Simulation summary

- BaPt₃Cu₂ [P6/mmm]: PET-OMat-S (machine-learned potential) lowest ω_opt(Γ) (< 0 if imaginary) 71.98 cm^-1
- MoGe [P213]: r2SCAN meta-GGA (remark: metallic, and in good metals electrons carry most of the heat) electronic thermal conductivity at room temperature from the Wiedemann–Franz law (PBEsol) 9.3 W m-1 K-1, B/G 1.75, longitudinal acoustic velocity 6.23 km s⁻¹, S-wave velocity V_S 3.55 km s⁻¹, v_m 3.95 km s⁻¹, Θ_D 473 K, minimum lattice thermal conductivity 1.2 W m-1 K-1
- BaSr₂Au [R3m]: r2SCAN meta-GGA theoretical bandgap 0.00 eV
- NaSb₃F₁₀ [P6₃]: r2SCAN meta-GGA Fröhlich coupling constant α for electrons 6.68, hole polaron coupling constant (Froehlich alpha) 13.0, average LO phonon energy 40 meV
- ZnV₂O₆ [P1̄]: r2SCAN shifted to the HSE06 gap threshold energy for direct absorption of 1 per micrometer 3.93 eV, theoretical blueshift of the absorption onset from the bandgap 0.26 eV, threshold energy for direct absorption of 10 per micrometer 4.24 eV, direct-transition absorption coefficient α(589 nm) 0.00 per μm, theoretical maximum power conversion efficiency of a 0.5 μm thick solar cell from direct absorption 0.1 %
- Pb₂Bi₂S₃Po₂ [P3̄m1]: DFT-LDA volume per atom 28.4 Å³/atom
- CuAuAl₂ [Pmm2]: r2SCAN meta-GGA per-atom electron population of the occupied Cu(3d) states 9.7, occupied Cu 3d band center relative to the Fermi level -3.91 eV, per-atom electron population of the occupied Au(5d) states 9.6, occupied Au 5d band center relative to the Fermi level -6.22 eV, per-atom electron population of the occupied Al(3p) states 2.4, occupied Al 3p band center relative to the Fermi level -4.71 eV
- ScTi3 [Cmcm], (001) surface, 4.7 Å film: DFT-LDA work function φ 3.24 eV
- NaMnBr3 [R-3]: r2SCAN+U+rVV10 total magnetic moment per atom 0.00 μB per atom
- NdZnTl [P6₃/mmc]: r2SCAN meta-GGA per-atom electron population of the occupied Nd(5d) states 2.3, occupied Nd 5d band center relative to the Fermi level -1.88 eV, per-atom electron population of the occupied Zn(3d) states 10, occupied Zn 3d band center relative to the Fermi level -7.41 eV, per-atom electron population of the occupied Tl(6s) states 1.4, occupied Tl 6s band center relative to the Fermi level -7.10 eV
- MgZnSnSe₄ [I4̄]: r2SCAN + SOC thermopower S (undoped, T = 900 K) -555 μV/K
- C₁₁H₈Cl₄N₃ORe [P1̄]: r2SCAN+rVV10 shifted to the HSE06 gap refractive index n (λ → ∞) 2.08, ε_inf 4.31, index of refraction at 589 nm 2.55, long-wavelength refractive-index anisotropy 0.519, double refraction for 589 nm light 1.019, threshold energy for direct absorption of 1 per micrometer 2.03 eV
- LiGaO₂ [Pmc2₁]: r2SCAN+rVV10 bulk modulus B 104 GPa
- La3CuSnSe7 [P63], +2.4% biaxial strain in the (0001) plane, other dimensions held: r2SCAN meta-GGA lowest ω_opt(Γ) (< 0 if imaginary) 37.16 cm^-1, mean high-frequency relative permittivity 7.726, orientationally averaged refractive index in the long-wavelength limit 2.780
- InAl₃AsSb₃ [Pm], neutral point defect As_{Sb} (next to 4 Al), 32-atom cell: HSE06 hybrid DFT theoretical max. energy gap near E_F 0.804 eV, theoretical E_LUMO − E_HOMO 0.804 eV
- Ca₈Bi₅As [I4̄]: r2SCAN+rVV10 E_f -1.07 eV/atom
- BeGeN2, (110) film, about 7 Å thick (on the ordered crystal's own axes), with Cd for the outermost Be: DFT (PBEsol) E_vac − E_CBM 3.80 eV
- Ca₂PF [Pmmn], +3% biaxial strain in the (001) plane, other dimensions held: rVV10 strain-induced change in total energy 15.15 meV atom⁻¹, mean in-plane stress σ_∥ (positive = tensile) 3.685 GPa
- TaRu₃ [P6₃/mmc]: r2SCAN meta-GGA free-carrier plasma energy without interband screening 5.14 eV, smallest principal Drude plasma energy ħω_p 4.46 eV, lowest plasmon energy 11.41 eV, localised surface plasmon Q factor (−ε_1/ε_2) for 633 nm light 0.06, absorptance averaged over the solar spectrum in the opaque limit 34 %, daylight transmission at 10 nm thickness 12 %
- CH6F6N3As [R-3m]: rVV10 volume per atom 9.6 Å³/atom
- CaTi2Au3 [P4/mmm]: SevenNet-0 (machine-learned potential) second-order elastic constant C44 11.91 GPa, Poisson's ratio (Hill) 0.431
- UAsTe [I4/mmm]: r2SCAN meta-GGA E_f -1.01 eV/atom
- P21/c La2SiO5(10-1) on R-3 CaPdF6(01-12): r2SCAN+rVV10 work of separation per unit area 0.79 J m-2, closest atomic contact across the interface 2.29 Å, interface dipole barrier -1.11 eV
- Na₃Mn₂SbO₆ [C2/m], at 300 K: r2SCAN+U cutoff frequency for 50% of the phonon heat transport in 100 nm grains 90 cm^-1, cutoff frequency for 90% of the phonon heat transport in 100 nm grains 226 cm^-1
- spurrite (Ca₅Si₂O₈(CO₃)): r2SCAN meta-GGA VB1–VB2 splitting 0.00 eV
- TbCuSnS₃ [P2₁/m]: HSE06 hybrid DFT (remark: 4f levels left out) theoretical minimum direct band gap 2.22 eV, theoretical band gap including spin-orbit coupling 1.99 eV, theoretical minimum vertical band gap in the presence of SOC 2.20 eV
- MnCo5Ga2 [P4/mmm]: r2SCAN meta-GGA modulus of rigidity 95 GPa, Young modulus 243 GPa
- tetragonal AgGaSe₂ (110) with a cubic NaF (100) overlayer: r2SCAN+rVV10 with HSE06 band edges E_v(NaF) - E_v(AgGaSe₂) -3.85 eV, E_c(NaF) - E_c(AgGaSe₂) 3.60 eV
- In₈Sn [I4/mmm], (001)-oriented surface, 7.5 Å film: rMS-RPBEl work function φ 3.84 eV
- Ag₅AuZn₆ [Immm]: r2SCAN meta-GGA D(E_F) with spin-orbit interaction 0.22 per eV per atom
- SnB₂O₃F₂ [P31m], holes: HSE06 + SOC maximum PF/τ at room temperature 15 ×10¹⁰ W/(m K² s), maximum PF/τ at 600 K 38 ×10¹⁰ W/(m K² s), maximum PF/τ at 900 K 51 ×10¹⁰ W/(m K² s)
- Ti₃Cu₄In₂ [P3̄m1]: r2SCAN meta-GGA ω_p 2.64 eV, rms band velocity at the Fermi level 3.39 ×10⁵ m/s, product of resistivity and mean free path 25.8 ×10⁻¹⁶ Ω m², minimum plasma frequency 2.64 eV, largest principal plasma frequency 2.65 eV, resistivity–mean free path product along the best axis 25.2 ×10⁻¹⁶ Ω m²